Calculations on Tl₂AgICl₆ (space group #12) with r²SCAN+rVV10 yield a me*[010] of 0.18 m₀, an effective mass of electrons at an angle of 4° to the crystallographic a axis of 2.4 m₀ and an electron effective mass along a direction 4° from the reciprocal axis c* of 11 m₀.
With PBEsol, we obtain for Ca₂Y₆SbSe₇ (space group #225) a theoretical density of 5.53 g/cm3, a decomposition energy (negative if stable) of 12 meV atom⁻¹ and a D(EF) of 0.29 per eV per atom.
Calculations on BaAu₂Ga (space group #59) with r²SCAN yield a magnitude of e²qQ/h at the Ga site of 7.30 MHz and a highest nuclear quadrupole resonance frequency of gallium of 4.17 MHz.
Calculations on Nb₃VO₁₀ (space group #6) with HSE06+D3 yield a theoretical VBM–CBM gap of 3.2 eV.
With r²SCAN with HSE06 band edges, we obtain for a phosphorus atom occupying a silicon lattice site (PSi) in BaSr₂MgSi₂O₈ (space group #164) (in the growth that favours it most) a formation energy E_f of the defect with charge +1 for a Fermi level at the top of the valence band of -3.53 eV and a formation energy E_f of the defect with charge -1 for a Fermi level at the top of the valence band of 7.34 eV.
With HSE06, we obtain for a platinum atom occupying a gallium site (PtGa) in glassy Ga₀.₄O₀.₆ (mean over sites) (remark: this method missed its lab check; a learned potential made the glass; only 3 of 6 sites gave a value) an Et − EV, vertical transition +1 → 0 of 3.44 eV and an EC − Et, vertical transition +1 → 0 of 0.35 eV.
With r²SCAN+U+rVV10, we obtain for Na₂CeMnCl₈ (space group #10) a Bader partial charge averaged over Na sites of 0.88 e, a Bader partial charge averaged over Ce sites of 2.22 e, a Bader partial charge averaged over Mn sites of 1.47 e and a Bader partial charge averaged over Cl sites of -0.68 e.
Calculations on YScO2Se (space group P21/m) with r²SCAN yield a K/G of 2.12, a longitudinal sound velocity vL of 5.54 km s⁻¹, a transverse wave speed cT of 2.98 km s⁻¹, a Debye sound velocity vD of 3.33 km s⁻¹, a Debye characteristic temperature of 384 K and a κph,min of 0.96 W/(m K).
With r²SCANh, we obtain for CdAlSbSe (space group #160) an average volume per atom of 29 Å³/atom.
With r²SCAN, we obtain for Mg₄PtZn (space group #216) a N(EF) including spin-orbit coupling of 0.36 per eV per atom and a cohesion energy calculated with SO coupling of 2.65 eV/atom.
With r²SCAN+rVV10, we obtain for C₂₀H₁₂N₂O₄Pb (space group #2) a Bader partial charge averaged over N sites of -1.32 e, a Bader partial charge averaged over H sites of 0.09 e, a Bader partial charge averaged over Pb sites of 1.41 e, a Bader partial charge averaged over C sites of 0.26 e and a Bader partial charge averaged over O sites of -1.26 e.
With r²SCAN with HSE06 band edges, we obtain for O vacancy in ErPO4 (space group I41/amd) (in the growth that favours it most) (remark: further charges may be stable) an E_form (EF at midgap) of 1.28 eV.
Calculations on a nitrogen atom occupying a selenium lattice site (NSe) in 2H-molybdenum diselenide (in the growth that favours it most) with r²SCAN+rVV10 with HSE06 band edges (remark: The perfect crystal gains by a distortion that a defect or a carrier set off in another calculation, so it is probably unstable at 0 K, and these numbers are for the undistorted form) yield an E_form (EF at midgap) of 1.20 eV.
With r²SCAN+rVV10, we obtain for cubic iron rhodium (110)/cubic gold(110) a work of separation W_sep of 3.07 J/m^2, a shortest interatomic distance across the interface of 2.59 Å and a work function of FeRh minus that of Au of -0.0373 eV.
With r²SCAN, we obtain for Ag3PSe4 (space group P-43n) (remark: has imaginary modes; without LO-TO splitting) an ω_max(Γ) of 412 cm-1.
With r²SCAN, we obtain for VPd2Pt (space group P21/m) a shortest V–Pt distance of 2.50 Å, a shortest V–Pd distance of 2.60 Å and a Pd–Pd nearest-neighbor distance of 2.67 Å.
Calculations on AgSbS (space group #62) (at 300 K) with r²SCAN+rVV10 yield a cubic-to-harmonic force ratio in percent at classical thermal displacements of 24, a percentage contribution of four-phonon processes to the scattering of heat-carrying phonons of 41 and an off-diagonal contribution to lattice thermal conductivity in percent of 23.
With r²SCAN+rVV10, we obtain for tetragonal pentatungsten trisilicide (100)/orthorhombic BiGaO₃(100) (remark: this method failed a lab check: work of separation) a work of separation W_sep of 1.90 J/m^2.
Calculations on tetragonal pentatungsten trisilicide (110)/orthorhombic strontium metavanadate (001) with r²SCAN+rVV10 (remark: this method failed a lab check: work of separation) yield a work of separation W_sep of 1.83 J/m^2.
With r²SCAN+rVV10, we obtain for Pb₂Br₃F (space group #12) a Bader volume averaged over Pb sites of 24.2 Å³, a Bader volume averaged over Br sites of 37.1 Å³ and a Bader volume averaged over F sites of 16.2 Å³.
Calculations on Li₂GaO₂F (space group #164) (on the lattice of Li2AlO2F) with HSE06 yield a theoretical VBM–CBM gap of 7.1 eV.
With r²SCAN, we obtain for Hf₂NbCo (space group #123) a 5d orbital population per Hf atom (occupied states) of 3.1, an occupied Hf 5d band center relative to the Fermi level of -2.21 eV, a 4d orbital population per Nb atom (occupied states) of 4.3, an occupied Nb 4d band center relative to the Fermi level of -1.76 eV, a 3d orbital population per Co atom (occupied states) of 7.8 and an occupied Co 3d band center relative to the Fermi level of -2.47 eV.
Calculations on orthorhombic ScAlN₂(110) [wurtzite (10-10)] grown on tetragonal Cu₂HgSiTe₄(110) with r²SCAN+rVV10 with HSE06 band edges yield a valence band step from Cu₂HgSiTe₄ to ScAlN₂ of -1.00 eV and a conduction band step from Cu₂HgSiTe₄ to ScAlN₂ of 2.51 eV.
Calculations on the (011) surface plane of Li₆Nb₄Mn₅H₃₀ (space group #12) with r²SCAN yield an electron work function of 3.8 eV.